Calculated properties

r2SCAN predicts that Zn3WN4 in I-42m (temperature: 600 K) has a κ_L ∥ a (within one 100 nm grain) of 10 W m⁻¹ K⁻¹, a κ_L along b in a single 100 nm grain of 10 W m⁻¹ K⁻¹ and a lattice contribution to the thermal conductivity along c within one grain of size 100 nm of 9.4 W m⁻¹ K⁻¹.
r2SCAN gives ScHf3V8 in Cm a magnetization M of 0.00 μ_B/atom.
r2SCAN predicts that BaLa3GeN2(131) in Cmcm has an E_surf of 0.55 J/m².
r2SCAN+rVV10 gives Ba3Zr2S7 in P4_2/mnm a Pugh ratio (K/G) of 2.73, a longitudinal acoustic velocity of 4.81 km s⁻¹, a shear wave velocity of 2.39 km s⁻¹, a Debye sound velocity v_D of 2.68 km s⁻¹, a θ_Debye of 267 K and a minimal lattice thermal conductivity (k_min) of 0.60 W m⁻¹ K⁻¹.